We ran sX-LDA on AlB4Sb3As2 [R3m, no. 160] and found that its computed band gap is 0.0 eV. When LaAu4Zn6 [P-6m2, no. 187] is calculated with r2SCAN, the computed band gap is 0.0 eV.